Simulation summary

formula & space group & functional & result \\
\hline
tetragonal Sr$_{8}$Rh$_{3}$TaO$_{16}$ & I-4 & r2SCAN & second-order elastic constant C$_{11}$ 216 GPa; second-order elastic constant C$_{12}$ 106 GPa; second-order elastic constant C$_{13}$ 97.9 GPa; second-order elastic constant C$_{33}$ 205 GPa; second-order elastic constant C$_{44}$ 53.5 GPa; second-order elastic constant C$_{66}$ 101 GPa \\
hexagonal ScRh$_{6}$SiAs$_{3}$ & P-6m2 & r2SCAN & second-order elastic constant C$_{11}$ 322 GPa; second-order elastic constant C$_{12}$ 150 GPa; second-order elastic constant C$_{13}$ 162 GPa; second-order elastic constant C$_{33}$ 279 GPa; second-order elastic constant C$_{44}$ 58.8 GPa \\
orthorhombic Ca$_{2}$Ir$_{4}$PtB$_{4}$ & Fmmm & r2SCAN & second-order elastic constant C$_{44}$ 93.5 GPa; second-order elastic constant C$_{55}$ 112 GPa; second-order elastic constant C$_{66}$ 82.2 GPa \\
tetragonal La$_{2}$YIr$_{2}$ & P4/mbm & r2SCAN & second-order elastic constant C$_{11}$ 94.8 GPa; second-order elastic constant C$_{12}$ 76.2 GPa; second-order elastic constant C$_{13}$ 63.8 GPa; second-order elastic constant C$_{33}$ 118 GPa; second-order elastic constant C$_{44}$ 18.9 GPa; second-order elastic constant C$_{66}$ 28.5 GPa \\
orthorhombic Sr$_{3}$LaMn$_{2}$O$_{8}$ & Amm2 & r2SCAN+U & second-order elastic constant C$_{11}$ 239 GPa; second-order elastic constant C$_{12}$ 80.6 GPa; second-order elastic constant C$_{13}$ 90.8 GPa; second-order elastic constant C$_{22}$ 241 GPa; second-order elastic constant C$_{23}$ 91.0 GPa; second-order elastic constant C$_{33}$ 265 GPa \\
orthorhombic NbCrFe & Amm2 & r2SCAN & second-order elastic constant C$_{11}$ 259 GPa; second-order elastic constant C$_{12}$ 126 GPa; second-order elastic constant C$_{13}$ 110 GPa; second-order elastic constant C$_{22}$ 300 GPa; second-order elastic constant C$_{23}$ 134 GPa; second-order elastic constant C$_{33}$ 313 GPa \\
monoclinic Bi$_{3}$In$_{5}$S$_{12}$ & C2/m & r2SCAN & second-order elastic constant C$_{11}$ 60.8 GPa; second-order elastic constant C$_{12}$ 24.5 GPa; second-order elastic constant C$_{13}$ 29.4 GPa; second-order elastic constant C$_{22}$ 107 GPa; second-order elastic constant C$_{23}$ 34.8 GPa; second-order elastic constant C$_{33}$ 82.1 GPa \\
In2S3 & Cc & r2SCAN+rVV10 and r2SCAN & second-order elastic constant C$_{44}$ 13.4 GPa; second-order elastic constant C$_{55}$ 15.0 GPa; second-order elastic constant C$_{66}$ 15.3 GPa; second-order elastic constant C$_{15}$ 6.6 GPa; second-order elastic constant C$_{25}$ -7.4 GPa; second-order elastic constant C$_{35}$ -1.8 GPa \\